r2SCAN meta-GGA predicts that MnGa4 (space group Im-3m) (remark: not the ground state) has a magnetic moment of 0.86 μB per formula unit.

HSE06 hybrid DFT predicts that cubic calcium titanate (space group Pm-3m) has a net magnetisation of 0.00 μB per formula unit.

PBE+U predicts that MnVO2F2 (space group Ama2) (remark: another spin order may be lower) has a magnetic moment of 6.0 μB per formula unit.

r2SCAN meta-GGA gives ScMnPt2 (space group Pmmm) a net moment of 0.00 μB/formula unit.

r2SCAN meta-GGA predicts that Sr4Ni2O3(PO4)2 (space group R-3m) has a net moment of 0.00 μB/formula unit.

r2SCAN+rVV10 predicts that hexagonal Sb2Te (space group P-3m1) has a net moment per formula unit of 0.00 μB.

r2SCAN+rVV10 gives BiCu2O3 (space group I4/mmm) a magnetic moment of 0.00 μB/formula unit.

r2SCAN meta-GGA predicts that Zr5TiGa3 (space group P63/mcm) has a net magnetic moment of 0.00 μB/formula unit.

WC predicts that RuCo3 (space group P-6m2) (remark: other calculations of this phase find no net moment) has a total spin moment of 4.55 μB per formula unit.

r2SCAN+rVV10 gives LiEuF3 (space group P63/mmc) (remark: the magnetic order is undecided) a total spin moment of 7.0 μB/formula unit.

r2SCAN0 gives elpasolite Cs2KAlF6 a total magnetic moment of 0.00 μB/formula unit.

r2SCAN meta-GGA predicts that V5MnO9F3 (space group Amm2) (remark: another spin order may be lower) has a net magnetisation of 11.00 μB per formula unit.

PBE+U predicts that Na4Mn3ZnF12 (space group Im-3m) (remark: another spin order may be lower) has a magnetic moment of 5.0 μB per formula unit.

r2SCAN meta-GGA gives ScMnPb (space group P63/mmc) (remark: another spin order may be lower) a M_tot per f.u. of 3.20 μB.

revTPSS gives Hf2AlN MAX phase a net magnetic moment of 0.00 μB/formula unit.

r2SCAN meta-GGA gives Ti5CuSb3 (space group P63/mcm) a net magnetic moment of 0.00 μB/formula unit.

r2SCAN meta-GGA gives Ca3Pd2Zn9 (space group Immm) a total spin moment of 0.00 μB per formula unit.

r2SCAN meta-GGA predicts that RbCaLu(CN2)F4 (space group Pnma) has a magnetic moment per formula unit of 0.00 μB.

rSCAN gives Heusler NbCo2Al a total magnetic moment of 2.0 μB/formula unit.

r2SCAN meta-GGA gives Ge4Si5O18 (space group C2) a total magnetic moment of 0.00 μB per formula unit.

GGA-PBEsol predicts that MgSc2Co (space group P4/mmm) has a total magnetic moment of 0.42 μB per formula unit.

r2SCAN meta-GGA predicts that Cs3Pb4O6 (space group R3) has a net moment per formula unit of 0.88 μB.

r2SCAN meta-GGA gives CaMg4Sn2 (space group P42/mnm) a net moment per formula unit of 0.00 μB.

r2SCAN+rVV10 predicts that RbMnSb (space group P4/nmm) has a net moment per formula unit of 0.00 μB.

r2SCAN meta-GGA gives NaTa(BO3)2 (space group R-3) a total spin moment per formula unit of 0.00 μB.

r2SCAN meta-GGA gives Mg3InGaO6 (space group R3m) a magnetic moment of 0.00 μB per formula unit.

HSE06 hybrid DFT gives K2Zn3SiP4 (space group Ibam) a magnetic moment of 0.00 μB/formula unit.

r2SCAN meta-GGA predicts that Li3AuCr2O6 (space group C2/m) has a total spin moment per formula unit of 0.00 μB.

rev-vdW-DF2 predicts that PbCr2SiO6 (space group P4mm) (remark: another spin order may be lower) has a total spin moment of 4.0 μB/formula unit.

r2SCAN meta-GGA predicts that KRuIrO6 (space group P312) has a magnetic moment of 0.00 μB/formula unit.

GGA-PBEsol gives Au2MnSn (space group Fm-3m) a net magnetic moment of 4.16 μB per formula unit.

vdW-DF2 predicts that CeOBiS2 (space group P4/nmm) has a net magnetic moment of 0.72 μB per formula unit.